Computed values

DFT-PBEsol gives BaCuTeF in P4/nmm a volume of the unit cell of 176.3 Å³ and a number of atoms in the cell of 8.
PET-OMat-S (machine-learned potential) predicts that GeY₂Te₄ in I4̄m2 has a unit cell volume of 459.3 Å³, a number of formula units Z of 2 and a volume per atom of 32.80 Å³.
DFT-PBEsol predicts that Ta2Co3Ru3 in Fmmm has a conventional cell volume of 416.9 Å³, a number of atoms in the cell of 32 and a volume per atom of 13.03 Å³.
PET-OMAD-S+D3(BJ) (machine-learned potential) predicts that InGaAlP₃ in Cm has a unit cell volume (12 atoms) of 255.1 Å³.
DFT (LDA) gives In₂Al₂PAs₃ in Fmm2 a unit cell volume of 772.0 Å³ and a number of formula units Z of 4.
r2SCAN+rVV10 predicts that LaAgSb₂O₅ in P422 has a unit cell volume (Z = 4) of 648.0 Å³.
DFT-r2SCAN predicts that Ba₃GeO₅ in R3m has a cell volume (hexagonal axes, Z = 9) of 1564 Å³.
r2SCAN+rVV10 gives Sc₂Ti₃O₉ in C2/m a conventional cell volume (Z = 4) of 644.0 Å³.
DFT-r2SCAN gives Mg2Zn2Ga3 in C2/m a conventional cell volume (14 atoms) of 249.6 Å³.
DFT-r2SCAN predicts that NaLiPdSe₂ in Cmc2₁ has a unit-cell volume (20 atoms) of 425.0 Å³.
mBEEF gives RbLiZnSe₂ in I4̄m2 a volume of the unit cell of 249.5 Å³, a number of formula units Z of 2 and a volume per atom of 24.95 Å³.
AM05 gives NaSnP in P6₃mc a cell volume (Z = 2) of 152.6 Å³ and a volume per atom of 25.44 Å³.
vdW-DF2 gives Cd3HgS3Se in P4/mmm a cell volume V (8 atoms) of 189.3 Å³.
r2SCAN+rVV10 gives Cu₂Ni₄Se₅ in P6₃/mmc a cell volume V of 350.2 Å³, a number of formula units Z of 2 and a volume per atom of 15.92 Å³.
rigid-ion Morse (force field) gives SnGe₃O₈ in C2/m a unit-cell volume of 240.0 Å³ and a number of formula units Z of 2.
DFT-PBEsol gives ZrGaCd₂ in I4/mmm a cell volume V of 156.7 Å³, a number of formula units Z of 2 and a volume per atom of 19.58 Å³.
DFT-r2SCAN predicts that TiNiPd₆ in P4/mmm has a cell volume V (Z = 1) of 115.8 Å³.
DFT-r2SCAN predicts that La₄SiGe₃ in Cm has a volume of the conventional unit cell of 428.8 Å³ and a number of formula units Z of 2.
DFT-r2SCAN predicts that In₆AlAs₆Sb in R3m has a unit cell volume (hexagonal axes) of 1201 Å³ and a number of atoms in the cell of 42.
HSE06+D3(BJ) predicts that Pd₃Sb₂S₈ in P3̄m1 has a volume of the unit cell (Z = 1) of 309.9 Å³.
r2SCAN+U gives ZnNi₂Co₂O₈ in Imm2 a volume of the conventional unit cell of 254.8 Å³ and a number of atoms in the cell of 26.
PET-OMAD-S (machine-learned potential) gives Sr₄MgZn₃ in I4₁/amd a cell volume V of 943.2 Å³ and a number of formula units Z of 4.
r2SCAN+D3(BJ) predicts that HgBr₂ in Cmc2₁ has a volume of the unit cell of 387.9 Å³ and a number of formula units Z of 4.
Stillinger-Weber (force field) predicts that ordered Cd₀.₄Hg₀.₆S₀.₂Te₀.₈ in Cm has a conventional cell volume (20 atoms) of 636.1 Å³.